First-principles data

Task: estimate the r2SCANh result for Cs2PbBr6 (Fm-3m) (on the lattice of Cs2TiBr6).
Answer: calculated band gap 1.10 eV

Task: estimate the DFT-HSE06 result for C12H16O4 (P-1, triclinic).
Answer: calculated band gap 5.03 eV